crystal & symmetry & system & method & remark & E_surf [J/m²] \\
\hline
ZnGa2GeP4 & I-4 & (110) surface & r²SCAN & may be polar & 0.9 \\
(011)-oriented Ca2VO4 surface & No. 55 & - & r²SCAN & - & 0.8 \\
(101)-oriented CuRu2O6 surface & No. 136 & outermost layer O, subsurface RuO & r²SCAN & - & 1.0 \\
(111)-oriented SmGdCrNiSi4 surface & No. 59 & - & r²SCAN & - & 1.5 \\
(110)-oriented NbMo3 surface & No. 71 & - & r²SCAN & - & 3.1 \\
CdSnWO6 & P42nm & (100) surface, 4.8 Å film & HISS & doubtful: it includes the strain energy of another functional's geometry & 0.9 \\
(111)-oriented spinel-type Fe2AlO4 surface & - & outermost layer a half layer of Fe, subsurface 4 O & r²SCAN & - & 1.8 \\
(010)-oriented TlBi16Mg7O48 surface & No. 69 & - & r²SCAN & - & 1.0 \\
(100)-oriented cubic perovskite lead hafnate surface & - & - & r²SCAN & perhaps lowered by a distortion & 1.1 \\
(110)-oriented Sr2IrTaO6 surface & No. 14 & - & r²SCAN & may be polar & 1.5 \\
YAlO3 & Pnma & (112) surface & r²SCAN & - & 1.7 \\
(103)-oriented Sc2RhGa surface & No. 123 & - & r²SCAN & - & 1.5 \\
(100)-oriented Ti5Ge surface & No. 65 & 7.8 Å slab & r²SCAN & - & 1.8 \\
(110)-oriented IrCuO4 surface & No. 109 & 6.6 Å slab & LDA & doubtful: it includes the strain energy of another functional's geometry & 1.9 \\
(11-1)-oriented Hf3Ni7 surface & No. 2 & without spin polarization & r²SCAN & - & 2.4 \\
K2PbO3 & Cmc21 & (100) surface & r²SCAN & - & 0.4 \\
(10-11)-oriented ordered Ga0.25Al1.75O3 surface & No. 148 & outermost layer 4 O, subsurface GaAl3 & r²SCAN & - & 1.9 \\
BaGaAlO4 & C2 & (100) surface & r²SCAN & - & 1.2 \\
(101)-oriented K2OsO2Cl4 surface & No. 139 & 10.8 Å slab & HSE06 & - & 0.1 \\
(100)-oriented ordered InCl0.6I0.4 surface & No. 12 & 12.7 Å slab & r²SCAN & - & 0.0 \\
(013)-oriented In2WO6 surface & No. 19 & - & r²SCAN & - & 1.2 \\
(201)-oriented L10 CoNi surface & - & - & r²SCAN & - & 2.5 \\
(11-23)-oriented ordered MgTe0.25Se0.75 surface & No. 160 & - & r2SCAN+rVV10 & - & 0.7 \\
ZnGa2Te2Se2 & C2 & (110) surface & r2SCAN+rVV10 & - & 0.5 \\